## Cs<sub>2</sub>RbInP<sub>2</sub> (Ibam, #72), barium-on-cesium substitution
r²SCAN+rVV10 with HSE06 band edges results
ε(+/0) − E<sub>v</sub>: 1.53 eV
E<sub>c</sub> − ε(+/0): 0.02 eV

## RbLa<sub>9</sub>Ir<sub>4</sub>O<sub>24</sub> (I4/m, #87), 193Ir Mössbauer spectrum
DFT (r2SCAN) results
mean IS (vs. metallic Ir): 0.07 mm/s

## non-crystalline B<sub>20.2</sub>Al<sub>8.3</sub>Si<sub>6.3</sub>Ca<sub>4.8</sub>O<sub>60.3</sub>
r²SCAN with HSE06's shift results
remark: a learned potential made the glass
calculated E<sub>Tauc</sub>: 7.113 eV
refractive index (633 nm): 1.535

## Y<sub>2</sub>PdCuAl<sub>4</sub>(102) (Amm2, #38), half a plane of Y termination above Y, Al and CuAl and, on the other side, half a plane of Y termination above Al and PdAl
DFT (r2SCAN) results
mean E<sub>surf</sub>: 1.56 J m-2
mean tensile surface stress τ (in-plane average): 1.7 N/m

## hexagonal zinc(0001)/rhombohedral thallium bismuth telluride (0001)
r²SCAN+rVV10 results
shortest nearest-neighbour distance across the interface: 2.83 Å
interface dipole: 0.42 eV

## C15b Laves phase MgCu<sub>4</sub>Sn
SCAN+rVV10 results
DOS near E<sub>F</sub> (about ±0.2 eV): 0.138 states/eV per atom

## chromium aluminium carbide MAX phase
DFT (r2SCAN) results
ħω_p: 2.75 eV
rms band velocity at the Fermi level: 2.76 ×10⁵ m/s
ρ<sub>0λ</sub> product: 19.2 ×10⁻¹⁶ Ω m²
lowest free-carrier plasma energy: 1.43 eV
Drude plasma energy (maximum over directions): 3.21 eV
figure of merit ρλ along the optimal transport axis: 14.5 ×10⁻¹⁶ Ω m²

## C12H14CdI2N2 (C2/c)
hybrid DFT (HSE06) results
calculated minimum direct band gap: 4.66 eV
calculated E<sub>g</sub> (with SOC): 4.31 eV
calculated lowest direct energy gap with spin–orbit effects: 4.40 eV

## LiMgAuSn (F-43m, #216)
r²SCAN with spin–orbit coupling results
remark: The undoped crystal's own electrons and holes change the coefficient by 10 μV/K or more up to 10²⁰ per cm³ at 300 K, up to 10²¹ at 600 K and up to 10²¹ at 900 K, and the second set's often at heavier doping and lower temperature too. Those values, of which some even have their sign reversed, hang on the overlap, and on giving electrons and holes the same relaxation time. r2SCAN can close a real gap. HSE06 gives these bands no gap
intrinsic Seebeck coefficient at room temperature: 0 μV/K
intrinsic Seebeck coefficient at 600 K: -1 μV/K
intrinsic Seebeck coefficient at 900 K: -2 μV/K

## NdCo2In (Pmma)
DFT (PBEsol) results
electrical resistivity along the a axis at room temperature: 44 μΩ·cm
300 K resistivity in the b direction: 42 μΩ·cm
electrical resistivity along the c axis at room temperature: 59 μΩ·cm

## C<sub>4</sub>H<sub>10</sub>N<sub>12</sub>O<sub>8</sub> (C2/c, #15)
r²SCAN+rVV10 results
closest H–O contact distance: 0.98 Å
closest H–N contact distance: 1.05 Å
closest C–H contact distance: 1.09 Å
closest O–N contact distance: 1.23 Å
distance between nearest nitrogen atoms: 1.27 Å
closest C–N contact distance: 1.33 Å

## Ta<sub>5</sub>Cr<sub>4</sub>Ru (P4/mmm, #123)
DFT (r2SCAN) results
DOS at the Fermi level (SOC included): 0.59 per eV per atom
cohesive energy with SOC: 5.84 eV atom⁻¹

## Ba2Pt2Al (C2/c)
DFT (r2SCAN) results
per-atom electron population of the occupied Ba(5p) states: 6.0
occupied Ba 5p band centre relative to E<sub>F</sub>: -13.85 eV
per-atom electron population of the occupied Pt(5d) states: 9.3
occupied Pt 5d band centre relative to E<sub>F</sub>: -3.19 eV
per-atom electron population of the occupied Al(3p) states: 2.5
occupied Al 3p band centre relative to E<sub>F</sub>: -2.61 eV

## La4SnTeSe2 (Imma)
r²SCAN+rVV10 results
V/N: 31.4 Å³/atom

## Hf<sub>5</sub>Zr (P-62m, #189)
DFT (r2SCAN) results
shear modulus G: 58.0 GPa
Young's modulus of elasticity: 148 GPa
Poisson's ratio: 0.27
density: 12.1 g cm⁻³
hydrostatic bulk modulus: 108 GPa
universal anisotropy index A^U: 0.02

## fergusonite lanthanum orthoniobate(110) (C2/c, #15), 9.8-Å-thick slab
DFT (r2SCAN) results
surface formation energy: 1.06 J m-2

## Ge<sub>3</sub>C (R-3m, #166), in the Si<sub>3</sub>C lattice
DFT (PBEsol) results
lowest zone-center optical phonon frequency (negative if imaginary): -47.53 cm-1

## Ru<sub>2</sub>ZnAl<sub>3</sub> (P4/mmm, #123)
DFT (r2SCAN) results
density of electronic states at ε<sub>F</sub>: 0.24 per eV per atom

## VWMo<sub>2</sub> (Fm-3m, #225)
DFT (r2SCAN) results
DOS at the Fermi level (SOC included): 0.49 per eV per atom

## Ir2AlGaO8 (Imm2)
MACE-MPA-0 (machine-learned potential) results
v<sub>t</sub> (polycrystal): 3.040 km s⁻¹
Θ<sub>D</sub> (elastic): 464.6 K

## TaAgAu(100) (P4/nmm, #129), half a plane of TaAgAu termination above TaAgAu
DFT (r2SCAN) results
Δz of surface Ta (positive away from the slab center): -0.22 Å
Δz of surface Ag (positive away from the slab center): -0.13 Å
Δz of surface Au (positive away from the slab center): -0.05 Å

## C<sub>2</sub>H<sub>3</sub>CuN<sub>4</sub> (P2<sub>1</sub>/c, #14)
r²SCAN+rVV10 results
valence-band density-of-states effective mass: 6.1 m_e
effective density of states for holes at room temperature: 3.8e+20 cm⁻³
energy spacing of the two uppermost valence bands: 0.01 eV

## GeSb<sub>2</sub>S<sub>4</sub> (R-3m, #166), -3% biaxial strain parallel to (0001)
DFT-LDA results
V/N: 20.9 Å³/atom

## AgSnF5 (C2/c)
r²SCAN with spin–orbit coupling results
hole-band spin splitting: 0.00 meV
coefficient α of the SOC-induced valence-band spin splitting: 0.00 eV Å
CB spin splitting: 0.00 meV
conduction-band spin-splitting constant α: 0.00 eV Å

## MgB50C2 (P-42m)
DFT (r2SCAN) results
magnetic moment: 0.00 μ_B/atom

## cubic Laves phase ZrW<sub>2</sub>
DFT (r2SCAN) results
elastic constant C<sub>11</sub>: 329 GPa
elastic constant C<sub>12</sub>: 169 GPa
elastic constant C<sub>44</sub>: 103 GPa

## Ti<sub>4</sub>O<sub>5</sub> (I4/m, #87), uniaxial strain ∥ [001]: +1%
GFN1-xTB (tight binding) results
DOS near E<sub>F</sub> (about ±0.2 eV): 2.207 states/eV per atom
strain energy: 0.228 meV per atom
uniaxial stress (+ tensile, − compressive): 0.940 GPa

## Nd<sub>3</sub>GaO<sub>6</sub> (Cmc2<sub>1</sub>, #36), calculated at 600 K
DFT (r2SCAN) results
a-axis lattice thermal conductivity of a single 100 nm grain: 1.9 W/(m·K)
b-axis lattice thermal conductivity of a single 100 nm grain: 1.7 W/(m·K)
intragranular κ<sub>lat</sub> along the c axis (grain size 100 nm): 2.3 W/(m·K)

## GdBi<sub>2</sub>O<sub>4</sub>Cl (P4/mmm, #123), neutral missing chlorine atom, under chlorine-rich conditions
DFT (r2SCAN) results
defect formation energy: 3.00 eV

## CdZn<sub>2</sub>Bi<sub>2</sub> (P-3m1, #164)
PET-OMAD-S (machine-learned potential) results
isotropic shear modulus μ (Hill approximation): 11.66 GPa
Young's modulus (Voigt–Reuss–Hill average): 32.37 GPa
elastic constant C<sub>11</sub>: 63.66 GPa
elastic constant C<sub>12</sub>: 43.68 GPa
elastic constant C<sub>13</sub>: 38.69 GPa
elastic constant C<sub>33</sub>: 63.16 GPa

## lead tetraborate (Pmn2<sub>1</sub>, #31), bismuth-on-lead substitution
hybrid DFT (HSE06) results
remark: further charges may be stable
ε(+/0) − E<sub>v</sub>: 4.16 eV
E<sub>c</sub> − ε(+/0): 1.46 eV
ε(0/-) − E<sub>v</sub>: 4.89 eV
E<sub>c</sub> − ε(0/-): 0.74 eV

## BaSrZn4O6 (C2/m)
r²SCAN+D3(BJ) results
direction-averaged optical dielectric constant: 4.254
zero-frequency electronic refractive index (directional average): 2.062